{"compound": "InO4ScZn", "space_group": "R3m, no. 160", "method": "DFT-PBEsol", "volume of the conventional unit cell (hexagonal axes, Z = 3) [Å³]": 262.7}
{"compound": "NTi6", "space_group": "P-31m, no. 162", "method": "hybrid DFT (HSE06)", "volume of the conventional unit cell [Å³]": 106.2, "number of atoms in the cell": 7, "volume per atom [Å³]": 15.17}